AgRhSe2 [R-3m], electrons by r2SCAN+SOC (remark: The undoped crystal's own electrons and holes change the coefficient by 10 μV/K or more up to 10¹⁹ per cm³ at 600 K and up to 10²⁰ at 900 K, and the second set's often at heavier doping and lower temperature too. Those values hang on the gap, and on giving electrons and holes the same relaxation time. r2SCAN usually makes a gap too narrow. HSE06 gives these bands a gap of 0.70 eV) => Seebeck coefficient at 600 K (doping 1e+18 per cm³) -301 μV/K, Seebeck coefficient at 600 K (doping 1e+19 per cm³) -320 μV/K, Seebeck coefficient at 600 K (doping 1e+20 per cm³) -184 μV/K, Seebeck coefficient at 600 K (doping 1e+21 per cm³) -63 μV/K
Ba3InB3O9 [R-3], electrons in the conduction band by r2SCAN+SOC => Seebeck coefficient at 600 K (doping 1e+18 per cm³) -529 μV/K, Seebeck coefficient at 600 K (doping 1e+19 per cm³) -333 μV/K, Seebeck coefficient at 600 K (doping 1e+20 per cm³) -152 μV/K, Seebeck coefficient at 600 K (doping 1e+21 per cm³) -24 μV/K
Li2O2 [P-62m], holes by HSE06+SOC => Seebeck coefficient at 600 K (doping 1e+18 per cm³) 756 μV/K, Seebeck coefficient at 600 K (doping 1e+19 per cm³) 558 μV/K, Seebeck coefficient at 600 K (doping 1e+20 per cm³) 361 μV/K, Seebeck coefficient at 600 K (doping 1e+21 per cm³) 176 μV/K
K2SiO2N2H4 [P21/c], holes by HSE06+SOC (remark: The holes are so heavy that they may hop rather than move in bands, which the calculation assumes) => Seebeck coefficient at 600 K (doping 1e+18 per cm³) 835 μV/K, Seebeck coefficient at 600 K (doping 1e+19 per cm³) 636 μV/K, Seebeck coefficient at 600 K (doping 1e+20 per cm³) 438 μV/K, Seebeck coefficient at 600 K (doping 1e+21 per cm³) 238 μV/K
Cd4BeTe5 [I-4], holes by HSE06+SOC => Seebeck coefficient at 600 K (doping 1e+18 per cm³) 560 μV/K, Seebeck coefficient at 600 K (doping 1e+19 per cm³) 364 μV/K, Seebeck coefficient at 600 K (doping 1e+20 per cm³) 180 μV/K, Seebeck coefficient at 600 K (doping 1e+21 per cm³) 59 μV/K
NbO2 [I41/a], holes by r2SCAN+SOC (remark: The undoped crystal's own electrons and holes change the coefficient by 10 μV/K or more up to 10¹⁹ per cm³ at 600 K and up to 10²⁰ at 900 K, and the second set's often at heavier doping and lower temperature too. Those values, of which some even have their sign reversed, hang on the gap, and on giving electrons and holes the same relaxation time. r2SCAN usually makes a gap too narrow. HSE06 gives these bands a gap of 1.27 eV) => Seebeck coefficient at 600 K (doping 1e+18 per cm³) -320 μV/K, Seebeck coefficient at 600 K (doping 1e+19 per cm³) 183 μV/K, Seebeck coefficient at 600 K (doping 1e+20 per cm³) 396 μV/K, Seebeck coefficient at 600 K (doping 1e+21 per cm³) 208 μV/K
Zn5Al2S8 [I-4m2], holes by r2SCAN+SOC => Seebeck coefficient at 600 K (doping 1e+18 per cm³) 760 μV/K, Seebeck coefficient at 600 K (doping 1e+19 per cm³) 562 μV/K, Seebeck coefficient at 600 K (doping 1e+20 per cm³) 365 μV/K, Seebeck coefficient at 600 K (doping 1e+21 per cm³) 177 μV/K
monoclinic Ti3Bi4O12, electrons in the conduction band by r2SCAN+SOC => Seebeck coefficient at 600 K (doping 1e+18 per cm³) -602 μV/K, Seebeck coefficient at 600 K (doping 1e+19 per cm³) -404 μV/K, Seebeck coefficient at 600 K (doping 1e+20 per cm³) -215 μV/K, Seebeck coefficient at 600 K (doping 1e+21 per cm³) -80 μV/K
Zn2CdMg2Se5 [Imm2], electrons in the conduction band by HSE06+SOC => Seebeck coefficient at 600 K (doping 1e+18 per cm³) -354 μV/K, Seebeck coefficient at 600 K (doping 1e+19 per cm³) -170 μV/K, Seebeck coefficient at 600 K (doping 1e+20 per cm³) -52 μV/K
Li2CaTa2O7 [Cmcm], holes by HSE06+SOC => Seebeck coefficient at 600 K (doping 1e+18 per cm³) 834 μV/K, Seebeck coefficient at 600 K (doping 1e+19 per cm³) 636 μV/K, Seebeck coefficient at 600 K (doping 1e+20 per cm³) 438 μV/K, Seebeck coefficient at 600 K (doping 1e+21 per cm³) 246 μV/K
BiZnInS4 [Imma], holes by HSE06+SOC => Seebeck coefficient at 600 K (doping 1e+18 per cm³) 725 μV/K, Seebeck coefficient at 600 K (doping 1e+19 per cm³) 526 μV/K, Seebeck coefficient at 600 K (doping 1e+20 per cm³) 329 μV/K, Seebeck coefficient at 600 K (doping 1e+21 per cm³) 139 μV/K
Pt3NdB [P4mm], holes by hybrid DFT (HSE06) => Seebeck coefficient at 600 K (doping 1e+18 per cm³) 1 μV/K, Seebeck coefficient at 600 K (doping 1e+19 per cm³) 1 μV/K, Seebeck coefficient at 600 K (doping 1e+20 per cm³) 1 μV/K, Seebeck coefficient at 600 K (doping 1e+21 per cm³) 5 μV/K
Bi2SrO4 [R-3m], holes by r2SCAN+SOC => Seebeck coefficient at 600 K (doping 1e+18 per cm³) 755 μV/K, Seebeck coefficient at 600 K (doping 1e+19 per cm³) 556 μV/K, Seebeck coefficient at 600 K (doping 1e+20 per cm³) 358 μV/K, Seebeck coefficient at 600 K (doping 1e+21 per cm³) 162 μV/K
C6H6CdINO3 [P-1], holes by HSE06+SOC (remark: The holes are so heavy that they may hop rather than move in bands, which the calculation assumes) => Seebeck coefficient at 600 K (doping 1e+18 per cm³) 738 μV/K, Seebeck coefficient at 600 K (doping 1e+19 per cm³) 539 μV/K, Seebeck coefficient at 600 K (doping 1e+20 per cm³) 340 μV/K, Seebeck coefficient at 600 K (doping 1e+21 per cm³) 130 μV/K
K2ZnSbS4H [P-1], electrons in the conduction band by HSE06+SOC => Seebeck coefficient at 600 K (doping 1e+18 per cm³) -670 μV/K, Seebeck coefficient at 600 K (doping 1e+19 per cm³) -472 μV/K, Seebeck coefficient at 600 K (doping 1e+20 per cm³) -280 μV/K, Seebeck coefficient at 600 K (doping 1e+21 per cm³) -108 μV/K
TaAlO4 [Pnc2], electrons in the conduction band by r2SCAN+SOC (remark: The electrons are so heavy that they may hop rather than move in bands, which the calculation assumes) => Seebeck coefficient at 600 K (doping 1e+18 per cm³) -834 μV/K, Seebeck coefficient at 600 K (doping 1e+19 per cm³) -636 μV/K, Seebeck coefficient at 600 K (doping 1e+20 per cm³) -438 μV/K, Seebeck coefficient at 600 K (doping 1e+21 per cm³) -240 μV/K